Computed values

r2SCAN predicts that Sc4Ta2Al3C3 (C2/c) has a unit-cell volume (Z = 4) of 779.0 Å³.

r2SCAN+rVV10 gives LiLaIn2I6 (R3) a unit-cell volume (hexagonal axes) of 1238 Å³ and a number of atoms in the cell of 30.

PBEsol gives thallous telluride (Tl2Te) (Cmcm) a unit-cell volume of 414.4 Å³ and a number of atoms in the cell of 12.

r2SCAN gives Rb3SiF7 (P4/mbm) a unit-cell volume of 361.2 Å³ and a number of formula units Z of 2.

PBEsol gives CuRhAl (P3m1) a unit-cell volume of 39.69 Å³, a number of atoms in the cell of 3 and a volume per atom of 13.23 Å³.

r2SCAN predicts that Pb4Bi (R-3m) has a unit-cell volume (hexagonal axes) of 469.5 Å³ and a number of atoms in the cell of 15.

r2SCAN predicts that Ti2TaW5 (C2/m) has a unit-cell volume of 257.8 Å³ and a number of atoms in the cell of 16.

r2SCAN predicts that Al4SbAs3 (Amm2) has a unit-cell volume of 391.3 Å³ and a number of formula units Z of 2.

PET-MAD-S 1.6 (machine-learned potential) predicts that Y4Al5Zn (Amm2) has a unit-cell volume of 449.1 Å³ and a number of atoms in the cell of 20.

PBE gives HfNiGe (F-43m) a unit-cell volume (12 atoms) of 202.7 Å³ and a volume per atom of 16.89 Å³.

EAM (force field) predicts that Zr3PtCu2Al3 (P-62m) (remark: doubtful: it relaxed to a cell whose proportions differ from the given one's by over 8%) has a unit-cell volume of 154.8 Å³ and a number of atoms in the cell of 9.

r2SCAN gives TiTa2AlC2 (P63/mmc) a unit-cell volume (12 atoms) of 154.9 Å³.

PET-MAD-S 1.6 (machine-learned potential) predicts that GaAl2N3 (Cm) has a unit-cell volume (24 atoms) of 257.7 Å³.

r2SCAN+rVV10 gives PbZnTe2 (Cm) a unit-cell volume (Z = 2) of 274.0 Å³ and a volume per atom of 34.24 Å³.

PBE predicts that ordered Hf0.5Zr0.25Ti0.25N (Cm) has a unit-cell volume of 180.1 Å³ and a number of atoms in the cell of 16.

r2SCAN gives InGa3N4 (P-43m) a unit-cell volume of 98.80 Å³, a number of formula units Z of 1 and a volume per atom of 12.35 Å³.

PBEsol gives Ba2Er2O5 (C2/m) a unit-cell volume of 300.9 Å³ and a number of atoms in the cell of 18.

r2SCAN gives NaCl-type gallium monophosphide a unit-cell volume of 134.1 Å³, a number of atoms in the cell of 8 and a volume per atom of 16.77 Å³.

PBEsol gives Ga2Te3 (Cc) a unit-cell volume (20 atoms) of 610.6 Å³.

r2SCAN predicts that ruthenia (RuO2) (Pa-3) has a unit-cell volume (Z = 4) of 113.9 Å³ and a volume per atom of 9.490 Å³.

r2SCAN+rVV10 predicts that CsRb2AuO2 (Pnma) has a unit-cell volume of 606.7 Å³ and a number of formula units Z of 4.

r2SCAN predicts that RbYO2 (R-3m) has a unit-cell volume (hexagonal axes, 12 atoms) of 205.0 Å³.

r2SCAN+SOC predicts that rhombohedral elemental antimony has a unit-cell volume (hexagonal axes) of 191.0 Å³, a number of atoms in the cell of 6 and a volume per atom of 31.84 Å³.

PET-OMAD-S (machine-learned potential) gives beryllium telluride (BeTe) (F-43m) a unit-cell volume (8 atoms) of 177.1 Å³ and a volume per atom of 22.13 Å³.